Within r2SCAN, Y3Ni2Ge2 (space group Immm, no. 71) is found to have a resistivity times mean free path along worst axis of 46.1 ×10⁻¹⁶ Ω m².
Within r²SCAN+rVV10, Cs4La3CeS8 (space group R-3m, no. 166) is found to have a volume of 32 Å³/atom.
OsBr5 (space group P-1, no. 2) was studied in HSE06, where its calculated least direct gap equals 1.35 eV.
Sr2RuPtIn4 (space group Amm2, no. 38) was studied in r2SCAN, where its calculated band gap with spin-orbit coupling equals 0.00 eV.
Within HSEsol, RhNiPt2Al4 (space group Imm2, no. 44) (-1.6% uniaxial strain along [010]) is found to have a density of states within about 0.4 eV of the Fermi level of 0.324 states/eV per atom.
The 99Ru Mössbauer effect in RuRh4 (space group I4/m, no. 87) was studied in r2SCAN, where its isomer shift against Ru metal (Ru) equals -0.08 mm/s, its quadrupole coupling (Ru) equals 0.02 mm/s, its field gradient Vzz (Ru) equals 0.26 ×10²¹ V/m² and its field gradient's asymmetry (Ru) equals 0.00.
Within r²SCAN+U, CuZn2V2O8 (space group P-1, no. 2) is found to have a shear modulus of 35 GPa and a Young's modulus of 92 GPa.
Within r²SCAN+U+rVV10, TlCrSnCl6 (space group P312, no. 149) is found to have a hole mass (in the ab plane) of 7.6 m_e and a hole mass (along c) of 8.0 m_e.
BaLuAgTe3 (space group Cmcm, no. 63) was studied in r²SCAN+rVV10, where its calculated least direct gap with spin-orbit coupling equals 1.12 eV.
Lu2GeO5 (space group C2/c) (at 300 K) was studied in r2SCAN, where its lattice thermal conductivity within one 100 nm grain (a) equals 2.0 W/(m K), its lattice thermal conductivity within one 100 nm grain (b) equals 2.1 W/(m K) and its lattice thermal conductivity within one 100 nm grain (c) equals 1.9 W/(m K).
Within r2SCAN, BaTb2O4 (space group Pnma, no. 62) is found to have a shear modulus of 62 GPa and a Young's modulus of 161 GPa.
Within HSE06, TaW4 (space group R-3m, no. 166) (+2% biaxial strain in the (11-20) plane, other dimensions held) is found to have a calculated band gap of 0.0 eV.
Within r²SCAN+rVV10, C32H26N2 (space group P-1, no. 2) is found to have an electron mass (at 8° from c) of 4.1 m_e, an electron mass (at 19° from b) of 8.2 m_e and an electron mass (at 15° from the normal to the bc plane) of 25 m_e.
Within PBEsol, ZnAl4As4S (space group R3m, no. 160) (-2.4% biaxial strain in the (0001) plane) is found to have a mean electron effective mass of 0.33 m_e.
Within HSE06, Cs3LaNp2Te6 (space group C2/m, no. 12) is found to have a calculated least direct gap of 1.90 eV.
LaCuOSe(102)/Si3Ge(110) [diamond structure (100)] was studied in r²SCAN+rVV10, where its work of separation equals 1.07 J/m², its shortest distance across equals 1.67 Å and its interface dipole equals -1.20 eV.
Ca4Mg3Ag (space group P4/mmm, no. 123) was studied in r2SCAN, where its width of hyperbolic range equals 0.00 eV and its mean interband ε2 from 800 to 2500 nm equals 8.8.
Within r2SCAN, Sr2Ir5Si4 (space group Fmmm, no. 69) is found to have a shear modulus of 71.9 GPa, a Young's modulus of 185 GPa, a Poisson ratio of 0.29, a density of 10.5 g/cm³, a hydrostatic bulk modulus of 144 GPa and a universal anisotropy index of 0.64.
Within r²SCAN+rVV10, BaZnGeSe4 (space group Ama2, no. 40) is found to have a mean Bader basin volume (Ba) of 27.7 Å³, a mean Bader basin volume (Zn) of 14.3 Å³, a mean Bader basin volume (Ge) of 15.0 Å³ and a mean Bader basin volume (Se) of 34.8 Å³.
Within r²SCAN + spin-orbit coupling, KNH2 (space group P21/m, no. 11) is found to have a valence spin splitting of 0.00 meV, a valence spin splitting coefficient α of 0.00 eV Å, a conduction spin splitting of 0.00 meV and a conduction spin splitting coefficient α of 0.00 eV Å.
Nd(OH)3 (space group P63/m, no. 176) was studied in r2SCAN (remark: 4f levels left out), where its gap slope with pressure equals 42.9 meV/GPa, its calculated gap slope with log volume equals -3.04 eV, its calculated least direct gap slope with log volume equals -3.04 eV and its hydrostatic bulk modulus equals 70.8 GPa.
CaCo2As2 (space group P-3m1, no. 164) was studied in PET-OMat-S (machine-learned potential), where its lowest optical phonon at the zone centre (negative if imaginary) equals 90.49 cm⁻¹.
Within r2SCAN, Sr3Ag4Au2 (space group C2/m) is found to have a plasma frequency of 4.68 eV, a rms Fermi velocity of 8.13 ×10⁵ m/s, a resistivity times mean free path of 18.8 ×10⁻¹⁶ Ω m², a lowest plasma frequency of 3.69 eV, a highest plasma frequency of 5.15 eV and a resistivity times mean free path along best axis of 15.8 ×10⁻¹⁶ Ω m².
YScCu2 (space group P4/mmm) was studied in r2SCAN, where its absorption of a small sphere in water (400 to 700 nm) equals 27 μm²/μm³ and its absorption of a small sphere in water (700 to 1350 nm) equals 7.7 μm²/μm³.
the 2D heterostructure CH/WTe2 was studied in r²SCAN+rVV10 with HSE06 band edges (remark: this method failed a lab check: barrier for holes), where its hole barrier from the lower sheet into the upper equals 0.694 eV.
Within r2SCAN, Y2MnS4 (space group Cmc21, no. 36) is found to have a calculated non-polar reference's band gap of 1.59 eV.
Within r2SCAN, the 119Sn Mössbauer spectrum of Sr2TiSnO6 (space group C2/m) is found to have an isomer shift against CaSnO3 or SnO2 (Sn) of 0.03 mm/s, a quadrupole splitting (Sn) of -0.05 mm/s, a field gradient Vzz (Sn) of 0.63 ×10²¹ V/m² and a field gradient's asymmetry (Sn) of 0.43.
Within r2SCAN, Tl2MgMnO6 (space group R3, no. 146) is found to have a mean electron effective mass of 0.37 m_e.
Ba2Zn2SnSi (space group P-6m2, no. 187) was studied in r2SCAN, where its field gradient Vzz (Ba) equals -3.97 ×10²¹ V/m², its field gradient's asymmetry (Ba) equals 0.00, its quadrupole coupling size (Ba) equals 22.7 MHz, its highest NQR line (Ba) equals 11.3 MHz, its field gradient Vzz (Sn) equals -3.93 ×10²¹ V/m² and its field gradient's asymmetry (Sn) equals 0.00.
V2IrGe (space group P21/m, no. 11) was studied in r2SCAN, where its electrons per atom (filled shells, Ge 4p) equals 3.1 and its band centre from the Fermi level (filled shells, Ge 4p) equals -4.57 eV.
Within r2SCAN, chalcopyrite MgSiP2 (space group I-42d, no. 122) (+1% uniaxial strain along [110]) is found to have an energy relative to the unstrained cell of 0.544 meV/atom and a uniaxial stress, positive in tension of 0.833 GPa.
Within r2SCAN, MoGaAl (space group P1, no. 1) is found to have a formation energy of -0.2 eV/atom.